r²SCAN shifted to the HSE06 gap run on BaAmO3 in Imma, #74 finished: index of refraction for a-polarized light (589 nm) = 2.87, refractive index at 589 nm for light polarized along b = 2.43, refractive index nc at 589 nm = 2.91
r²SCAN+U shifted to the HSE06 gap run on Sr3ZnNiO6 in R-3c, #167 finished: real part of the refractive index at 589 nm with the electric field perpendicular to c = 2.22, refractive index nc at 589 nm = 2.33
r²SCAN+rVV10 shifted to the HSE06 gap run on AuAlTe2 in Ibam, #72 finished: index of refraction for a-polarized light (589 nm) = 3.46, refractive index at 589 nm for light polarized along b = 3.11, refractive index nc at 589 nm = 3.28
r²SCAN+U shifted to the HSE06 gap run on Li2MnCl4 in Imma, #74 finished: index of refraction for a-polarized light (589 nm) = 1.73, refractive index at 589 nm for light polarized along b = 1.74, refractive index nc at 589 nm = 1.74
r²SCAN+U+rVV10 shifted to the HSE06 gap run on BiMnO2Cl in P21/m, #11 finished: refractive index at 589 nm nearly normal to the bc plane = 2.10, refractive index at 589 nm for light polarized along b = 2.16, refractive index at 589 nm at 7° to the c axis = 2.19
r²SCAN shifted to the HSE06 gap run on tetragonal tungsten bronze K2YNb5O15 finished: real part of the refractive index at 589 nm with the electric field perpendicular to c = 2.28, refractive index nc at 589 nm = 2.31
r²SCAN+rVV10 shifted to the HSE06 gap run on GeSiCl in P-3m1 finished: real part of the refractive index at 589 nm with the electric field perpendicular to c = 3.14, refractive index nc at 589 nm = 2.57
r²SCAN+rVV10 shifted to the HSE06 gap run on BeGa2I4 in Cm, #8 finished: index of refraction at 589 nm for light polarized perpendicular to the ab-plane = 2.49, refractive index at 589 nm for light polarized along b = 2.56, index of refraction for a-polarized light (589 nm) = 2.66